Calculated properties

Calculations on Cs2Se3Ti (Cmcm) with HSE yield a frequency of the lowest Γ-point optical mode (negative values denote imaginary frequencies) of 28.64 cm^-1.

Calculations on AlB2-type B2Mg (shear strain of +4.5% between the [1-100] and [11-20] directions) with HSE yield a frequency of the lowest Γ-point optical mode (negative values denote imaginary frequencies) of 324.4 cm^-1.

Calculations on AgCa4 (I4/m) with r²SCAN yield a frequency of the lowest Γ-point optical mode (negative values denote imaginary frequencies) of 69.26 cm^-1.

With PET-OMat-S (machine-learned potential), we obtain for CaPbTe2 (R-3m) a frequency of the lowest Γ-point optical mode (negative values denote imaginary frequencies) of 52.45 cm^-1, an average κ_L at 300 K of 1.366 W/(m K), a phonon thermal conductivity perpendicular to the c-axis at 300 K of 1.331 W/(m K), a κ_L,c(300 K) of 1.437 W/(m K) and a directionally averaged lattice thermal conductivity at 300 K without isotope scattering of 1.374 W/(m K).

With r²SCAN, we obtain for IrMo3Zr2 (R-3m) a frequency of the lowest Γ-point optical mode (negative values denote imaginary frequencies) of 110.7 cm^-1.

Calculations on CuF6K2Na elpasolite with SevenNet-0 (machine-learned potential) yield a frequency of the lowest Γ-point optical mode (negative values denote imaginary frequencies) of -34.42 cm^-1.

Calculations on HfI6Li2 (R-3) with PET-OMAD-S+D3(BJ) (machine-learned potential) yield a frequency of the lowest Γ-point optical mode (negative values denote imaginary frequencies) of 54.37 cm^-1.

With PET-OMat-S (machine-learned potential), we obtain for CoGaPtTi (I-4m2) (P = 4 GPa) a frequency of the lowest Γ-point optical mode (negative values denote imaginary frequencies) of 134.1 cm^-1.

Calculations on LaPd2Al (R-3m) with GGA-PBEsol yield a frequency of the lowest Γ-point optical mode (negative values denote imaginary frequencies) of 93.09 cm^-1, a phonon-induced electrical resistivity parallel to the basal plane at 300 K of 11.99 micro-ohm cm, a 300 K lattice-scattering resistivity along c of 31.29 micro-ohm cm, an electron-phonon coupling parameter of 0.319 and an electron MFP at 300 K of 8.851 nm.

With GGA-PBEsol, we obtain for B20 GeRu (P213) (biaxial ε_∥ = +2.25%, (111) plane) a frequency of the lowest Γ-point optical mode (negative values denote imaginary frequencies) of 114.0 cm^-1.

Calculations on Ge3Hf3N8 (R-3m) (biaxial ε_∥ = -3%, (11-20) plane) with r²SCAN yield a frequency of the lowest Γ-point optical mode (negative values denote imaginary frequencies) of 81.43 cm^-1, a mean electronic dielectric constant ε_∞ of 7.556 and a mean long-wavelength refractive index of 2.749.

With PET-MAD-S 1.6 (machine-learned potential), we obtain for CNbW (P4/nmm) a frequency of the lowest Γ-point optical mode (negative values denote imaginary frequencies) of 107.0 cm^-1.

With GGA-PBEsol, we obtain for CaCuGaLa (F-43m) a frequency of the lowest Γ-point optical mode (negative values denote imaginary frequencies) of 72.10 cm^-1.

Calculations on ordered Si0.25Ge0.75O2 (P2/m) with GGA-PBEsol yield a frequency of the lowest Γ-point optical mode (negative values denote imaginary frequencies) of 162.6 cm^-1, an average κ_L at 300 K of 34.59 W/(m K) and a directionally averaged lattice thermal conductivity at 300 K without isotope scattering of 36.22 W/(m K).

With MACE-MPA-0 (machine-learned potential), we obtain for CuTe2Y (R3m) (constrained to the CuInTe2 lattice) a frequency of the lowest Γ-point optical mode (negative values denote imaginary frequencies) of 21.02 cm^-1.

With r²SCAN, we obtain for Al4NbZr (F-43m) (biaxial ε_∥ = +1%, (001) plane) a frequency of the lowest Γ-point optical mode (negative values denote imaginary frequencies) of 149.6 cm^-1.

Calculations on InAl7N5AsP2 (Pm) with PET-OMAD-S (machine-learned potential) yield a frequency of the lowest Γ-point optical mode (negative values denote imaginary frequencies) of 59.78 cm^-1.

Calculations on Pt5Ta (Cmmm) with PET-OMat-S (machine-learned potential) yield a frequency of the lowest Γ-point optical mode (negative values denote imaginary frequencies) of 89.19 cm^-1.

Calculations on K2O8PbSe2 (R-3m) with GGA-PBEsol yield a frequency of the lowest Γ-point optical mode (negative values denote imaginary frequencies) of -29.77 cm^-1, a mean electronic dielectric constant ε_∞ of 3.316, a mean long-wavelength refractive index of 1.821 and an extraordinary minus ordinary refractive index of -0.120.

Calculations on kesterite AgCuSe4SnZn with r²SCAN yield a frequency of the lowest Γ-point optical mode (negative values denote imaginary frequencies) of 41.14 cm^-1, an average κ_L at 300 K of 2.446 W/(m K), a phonon thermal conductivity perpendicular to the c-axis at 300 K of 2.447 W/(m K), a κ_L,c(300 K) of 2.444 W/(m K) and a directionally averaged lattice thermal conductivity at 300 K without isotope scattering of 2.460 W/(m K).

With GGA-PBEsol, we obtain for Mo3NbTa2 (R-3m) a frequency of the lowest Γ-point optical mode (negative values denote imaginary frequencies) of 120.0 cm^-1, a phonon-induced electrical resistivity parallel to the basal plane at 300 K of 32.14 micro-ohm cm, a 300 K lattice-scattering resistivity along c of 40.56 micro-ohm cm, an electron-phonon coupling parameter of 0.537 and an electron MFP at 300 K of 3.990 nm.

With r²SCAN, we obtain for O2Ti(B) (C2/m) (shear strain of +1.5% between the [001] and [010] directions) a frequency of the lowest Γ-point optical mode (negative values denote imaginary frequencies) of 126.3 cm^-1, a mean electronic dielectric constant ε_∞ of 5.534 and a mean long-wavelength refractive index of 2.352. In the lab, unstrained TiO2 (phase not stated) shows a refractive index of 2.7 (in the visible). In the lab, unstrained TiO2 (rutile, P42/mnm) shows an electronic permittivity of 7.37 (weighted mean over directions).

With GGA-PBEsol, we obtain for CuOSeY (P4/nmm) (P = 10 GPa) a frequency of the lowest Γ-point optical mode (negative values denote imaginary frequencies) of 90.20 cm^-1, a mean electronic dielectric constant ε_∞ of 8.290, a mean long-wavelength refractive index of 2.879 and an extraordinary minus ordinary refractive index of -0.207.

With MACE-MPA-0 (machine-learned potential), we obtain for orthorhombic B2Ru (biaxial ε_∥ = -0.5%, (100) plane) a frequency of the lowest Γ-point optical mode (negative values denote imaginary frequencies) of 154.3 cm^-1.

With PET-OMAD-S+D3(BJ) (machine-learned potential), we obtain for W2Mo2S7Se (P3m1) a frequency of the lowest Γ-point optical mode (negative values denote imaginary frequencies) of 23.36 cm^-1.

Calculations on F6LiRbZn (P312) (uniaxial [0001] strain of +1.5%) with GGA-PBEsol yield a frequency of the lowest Γ-point optical mode (negative values denote imaginary frequencies) of 63.00 cm^-1.

Calculations on Ca2LaO6Ta (C2/m) (shear strain of +1.12% between the [100] and [010] directions) with GGA-PBEsol yield a frequency of the lowest Γ-point optical mode (negative values denote imaginary frequencies) of -38.75 cm^-1, a mean electronic dielectric constant ε_∞ of 4.511 and a mean long-wavelength refractive index of 2.124.

Calculations on AsB2InSb2 (P3m1) with MACE-MPA-0 (machine-learned potential) yield a frequency of the lowest Γ-point optical mode (negative values denote imaginary frequencies) of 23.01 cm^-1.

With GGA-PBEsol, we obtain for Au2Mo3 (I4/mmm) a frequency of the lowest Γ-point optical mode (negative values denote imaginary frequencies) of 110.9 cm^-1.

Calculations on YZnSn2 (P4/nmm) with GGA-PBEsol yield a frequency of the lowest Γ-point optical mode (negative values denote imaginary frequencies) of 56.73 cm^-1.

With PET-OMat-S (machine-learned potential), we obtain for CoCu2In2 (P3m1) a frequency of the lowest Γ-point optical mode (negative values denote imaginary frequencies) of 99.40 cm^-1.

Calculations on B2 CoAl (Pm-3m) (+2.4% shear strain between [110] and [001]) with GGA-PBEsol yield a frequency of the lowest Γ-point optical mode (negative values denote imaginary frequencies) of 322.9 cm^-1.